Computed values

SrAs (space group #189), sulfur incorporated on the arsenic sublattice, Wyck. 4h, x/a = 1/3, y/b = 2/3, z/c = 0.21
functional: r2SCAN+rVV10 with HSE06 band edges
remark: further charges may be stable
E(0/-1) - E_VBM: 0.21 eV
E_CBM - E(0/-1): 0.45 eV